First-principles data

When O$_{12}$PaRb$_2$U$_3$ (R-3m) is calculated with r2SCAN, the net magnetic moment μ is 0.06 Bohr magnetons per atom.